First-principles data

Compound  Space group  Functional  Result
Cr2ZrTe4  C2/m, #12  r2SCAN+rVV10  electron occupation of the 5p subshell per tellurium atom 4.5; centre of gravity of the occupied Te 5p states with respect to the Fermi energy -3.45 eV
B20 CoSi  -  r²SCAN  electron occupation of the 3d subshell per cobalt atom 8.1; centre of gravity of the occupied Co 3d states with respect to the Fermi energy -2.24 eV; electron occupation of the 3p subshell per silicon atom 2.8; centre of gravity of the occupied Si 3p states with respect to the Fermi energy -5.44 eV
LaScAgGa  F-43m  r²SCAN  electron occupation of the 5d subshell per lanthanum atom 2.5; centre of gravity of the occupied La 5d states with respect to the Fermi energy -2.21 eV; electron occupation of the 4f subshell per lanthanum atom 0.2; centre of gravity of the occupied La 4f states with respect to the Fermi energy -1.53 eV; electron occupation of the 3d subshell per scandium atom 1.5; centre of gravity of the occupied Sc 3d states with respect to the Fermi energy -1.52 eV
CuCrGeS4  Imma  r²SCAN  electron occupation of the 3d subshell per copper atom 9.7; occupied Cu 3d band centre relative to the VBM -1.98 eV; electron occupation of the 3d subshell per chromium atom 4.7; occupied Cr 3d band centre relative to the VBM -2.51 eV; electron occupation of the 4s subshell per germanium atom 1.3; occupied Ge 4s band centre relative to the VBM -9.51 eV
C2P4O4S4F4  P2/c, #13  r2SCAN+rVV10  electron occupation of the 3p subshell per sulfur atom 4.4; occupied S 3p band centre relative to the VBM -1.54 eV; electron occupation of the 2p subshell per fluorine atom 5.1; occupied F 2p band centre relative to the VBM -6.01 eV
Pr8B7Cl7  P-1, #2  r²SCAN  electron occupation of the 5d subshell per praseodymium atom 2.0; centre of gravity of the occupied Pr 5d states with respect to the Fermi energy -2.77 eV; electron occupation of the 2p subshell per boron atom 2.4; centre of gravity of the occupied B 2p states with respect to the Fermi energy -3.42 eV; electron occupation of the 3p subshell per chlorine atom 5.4; centre of gravity of the occupied Cl 3p states with respect to the Fermi energy -6.02 eV
TbPd2Ge2  I4/mmm, #139  r²SCAN  electron occupation of the 4p subshell per germanium atom 2.9; centre of gravity of the occupied Ge 4p states with respect to the Fermi energy -3.53 eV
Rb2YBiTe4  P2/m  r2SCAN+rVV10  electron occupation of the 4p subshell per rubidium atom 6.0; occupied Rb 4p band centre relative to the VBM -10.91 eV; electron occupation of the 4d subshell per yttrium atom 1.8; electron occupation of the 6s subshell per bismuth atom 2.0; occupied Bi 6s band centre relative to the VBM -10.16 eV; electron occupation of the 6p subshell per bismuth atom 2.5
HgZn2Br6  C2/c, #15  r2SCAN+rVV10  electron occupation of the 5d subshell per mercury atom 10; occupied Hg 5d band centre relative to the VBM -5.54 eV; electron occupation of the 3d subshell per zinc atom 10; occupied Zn 3d band centre relative to the VBM -5.55 eV; electron occupation of the 4p subshell per bromine atom 5.6; occupied Br 4p band centre relative to the VBM -1.55 eV
Ti2SbN  P63/mmc, #194  r²SCAN  electron occupation of the 3d subshell per titanium atom 2.8; centre of gravity of the occupied Ti 3d states with respect to the Fermi energy -2.51 eV; electron occupation of the 5s subshell per antimony atom 1.6; centre of gravity of the occupied Sb 5s states with respect to the Fermi energy -10.14 eV; electron occupation of the 5p subshell per antimony atom 3.6; centre of gravity of the occupied Sb 5p states with respect to the Fermi energy -3.79 eV
C9H7Br2NO2  Cc  r2SCAN+rVV10  electron occupation of the 2p subshell per nitrogen atom 3.5; occupied N 2p band centre relative to the VBM -3.93 eV; electron occupation of the 4p subshell per bromine atom 5.0; occupied Br 4p band centre relative to the VBM -2.75 eV
RbCoRhSe3  P21/m, #11  r²SCAN  electron occupation of the 4p subshell per rubidium atom 6.0; occupied Rb 4p band centre relative to the VBM -11.63 eV; electron occupation of the 3d subshell per cobalt atom 7.6; occupied Co 3d band centre relative to the VBM -2.66 eV; electron occupation of the 4d subshell per rhodium atom 8.0; occupied Rh 4d band centre relative to the VBM -2.52 eV